First-principles data

According to r²SCAN+rVV10, galena (lead sulfide) has a formation enthalpy of -0.67 eV per atom. When it is measured, the formation enthalpy is -100.4 kJ/mol (298 K).
At the r²SCAN+rVV10 level, Cs2O2 (Immm) shows a compression modulus of 29 GPa.
According to r²SCAN+rVV10 with HSE06 band edges, Se$_{i}$ in MgAl$_{2}$Se$_{4}$ (R-3m, no. 166) (in the growth that favours it most) (remark: further charges may be stable) has a formation energy E$_{f}$ of the defect with charge 0 for a Fermi level at the top of the valence band of 1.68 eV and a formation energy E$_{f}$ of the defect with charge -2 for a Fermi level at the top of the valence band of 4.75 eV.
According to r²SCAN+rVV10, NbSBr$_{3}$ (C2/c, no. 15) has an energy above the hull (EAH) of 21 meV per atom, a cohesive energy per atom of 3.88 eV per atom and a D$_{calc}$ of 4.39 g/cm3.
At the r²SCAN shifted to the HSE06 gap level, Ca$_{3}$O$_{2}$(AsO$_{4}$) (Cmc2$_{1}$, no. 36) shows a calculated blueshift of the absorption onset from the bandgap of 0.02 eV, a threshold energy for direct absorption of 10 per micrometer of 2.51 eV, a direct contribution to the absorption coefficient at 589 nm of 0.00 per μm and an ideal solar cell efficiency for a 0.5 μm thick absorber with direct absorption only of 12.7 %.
At the DFT (PBEsol) level, ordered Ba$_{0.5}$Sr$_{0.5}$Zn$_{2}$ (P6/mmm, no. 191) shows a compression modulus of 37 GPa.
At the hybrid DFT (HSE06) level, Co$_{2}$PtNi$_{4}$ (Imm2, no. 44) shows a net magnetization of 1.09 μB/atom.
According to r²SCAN+rVV10, La$_{6}$TcI$_{10}$ (P-1, no. 2) has a 5d orbital population per La atom (occupied states) of 2.0, an occupied La 5d band center relative to the valence band maximum of -2.66 eV, a 4f orbital population per La atom (occupied states) of 0.2, an occupied La 4f band center relative to the valence band maximum of -2.01 eV, a 4d orbital population per Tc atom (occupied states) of 6.2 and an occupied Tc 4d band center relative to the valence band maximum of -1.37 eV.
According to DFT (r2SCAN), ScRhF6 (R-3) has a Sc root mean square displacement (1D RMSD) at 0 K of 0.042 angstrom, a Rh root mean square displacement (1D RMSD) at 0 K of 0.033 angstrom and a F root mean square displacement (1D RMSD) at 0 K of 0.063 angstrom.
At the hybrid DFT (HSE06) level, the S$_{O}$-Ge$_{Ga}$ complex in monoclinic gallium oxide (remark: Ge_Ga–S_O(+5) may not be converged; the host may rearrange around Ge_Ga–S_O(+5); S_O(+4) may not be converged; the host may rearrange around S_O(+4)) shows an E$_{bind}$ (isolated defects minus complex) for Fermi level at the host's own trapped hole's level of -1.65 eV.
According to DFT (r2SCAN), Sr$_{2}$CoPdAs$_{4}$ (Amm2, no. 38) has a plasma frequency of 2.50 eV, an RMS Fermi velocity of 3.90 ×10⁵ m/s, an interconnect figure of merit ρλ of 33.5 ×10⁻¹⁶ Ω m², a lowest plasma frequency ω$_{p}$ of 1.31 eV, a ħω_p (max) of 3.04 eV and a best-axis ρλ of 23.7 ×10⁻¹⁶ Ω m².
According to hybrid DFT (HSE06), Na2CdPaSe4 (P2/m) has a calculated direct gap E$_{g}$^dir of 2.10 eV.